With PBEsol+DMFT, we obtain for ordered NiTe0.25S0.75 in Pm (under uniaxial strain of +0.75% in the [100] direction) an electronic heat capacity coefficient γ of 4.458 mJ/(mol K²).

As measured, unstrained V (Im-3m) has a Sommerfeld coefficient of 9.26 mJ/(mol K²) (low-temperature calorimetry). With PBEsol+DMFT, we obtain for V in Im-3m (+2.25% uniaxial strain along [111], other dimensions held) an electronic heat capacity coefficient γ of 5.849 mJ/(mol K²).

With PBEsol+DMFT, we obtain for the (100) surface of HfPd2Si2 in I4/mmm (3.9 Å film) an electronic heat capacity coefficient γ of 3.635 mJ/(mol K²).

Calculations on Ir2PtNi in I-4m2 (+1.5% biaxial strain in the (001) plane, other dimensions held) with PBEsol+DMFT yield an electronic heat capacity coefficient γ of 15.752 mJ/(mol K²).